{"formula": "Na2SnBrCl3", "sg": "Imm2", "xc": "r2SCAN+rVV10", "net magnetic moment [μB per formula unit]": 0.00}
{"formula": "IrAlSi", "sg": "C2/m", "xc": "r2SCAN meta-GGA", "net magnetic moment [μB per formula unit]": 0.00}
{"formula": "Bi2CuO6", "sg": "I4/m", "xc": "r2SCAN meta-GGA", "remark": "the magnetic order is undecided", "net magnetic moment [μB per formula unit]": 0.00}
{"formula": "CsNdTe2", "sg": "R-3m", "xc": "DFT (PBE)", "remark": "other calculations of this phase find no net moment", "net magnetic moment [μB per formula unit]": 3.0}
{"formula": "MgHf2Ta2N6H2", "sg": "R-3m", "xc": "r2SCAN meta-GGA", "net magnetic moment [μB per formula unit]": 0.00}
{"formula": "HfOS", "sg": "P4/nmm", "xc": "DFT (PBE)", "net magnetic moment [μB per formula unit]": 0.00}
{"formula": "wurtz-stannite Cu2CdSiS4", "xc": "r2SCAN+rVV10", "net magnetic moment [μB per formula unit]": 0.00}
{"formula": "Ti3VN4", "sg": "Pm-3m", "xc": "r2SCAN meta-GGA", "remark": "other calculations of this phase find no net moment", "net magnetic moment [μB per formula unit]": 1.69}
{"formula": "Na2RuO3", "sg": "C2/m", "xc": "r2SCAN meta-GGA", "net magnetic moment [μB per formula unit]": 0.00}
{"formula": "MgCu3", "sg": "R-3m", "xc": "r2SCAN meta-GGA", "net magnetic moment [μB per formula unit]": 0.00}
{"formula": "Co2PdPt", "sg": "P4/mmm", "xc": "DFT (PBEsol)", "net magnetic moment [μB per formula unit]": 4.48}
{"formula": "TiCoAs", "sg": "Pnma", "xc": "DFT (PBE)", "net magnetic moment [μB per formula unit]": 0.00}
{"formula": "CsLi2TlTiO4", "sg": "Ima2", "xc": "r2SCAN+rVV10", "net magnetic moment [μB per formula unit]": 0.00}
{"formula": "RhPS", "sg": "P2_13", "xc": "r2SCAN+rVV10", "net magnetic moment [μB per formula unit]": 0.00}
{"formula": "B20 CoSi", "sg": "P2_13", "xc": "PBE0", "net magnetic moment [μB per formula unit]": 1.0}
{"formula": "Fe(SO4)F", "sg": "C2/c", "xc": "r2SCAN+U", "net magnetic moment [μB per formula unit]": 0.00}